Simulation summary

B2 YZn, biaxially strained by +2% in the (001) plane, cell otherwise fixed
functional: AM05
density of states within about 0.2 eV of the Fermi energy: 1.117 states/eV per atom
mean Fermi speed: 3.034 10⁵ m/s
strain energy per atom: 7.151 meV/atom
average of the two in-plane principal stresses (tension taken as positive): 2.829 GPa

LuNiIn [P-62m]
functional: r2SCAN
atomic volume: 19.0 Å^3/atom

Mg$_{2}$NiAgSb$_{2}$ [P-4m2]
functional: PET-OMAD-S (machine-learned potential)
B$_{0}$: 72 GPa

zinc-blende AlAs [F-43m]
functional: LDA
longitudinal sound velocity v$_{l}$ (polycrystalline): 5.878 km/s
transverse wave speed c$_{T}$ in a polycrystalline solid: 3.302 km/s
Debye temperature Θ$_{D}$ from the average sound velocity: 388.2 K
experiment: longitudinal speed of sound 5.7 km/s (approximate, derived from GaAs/AlAs superlattice line frequencies with elastic model, along growth axis, Raman folded acoustic phonons), Debye temperature 417 K (cubic, 300 K)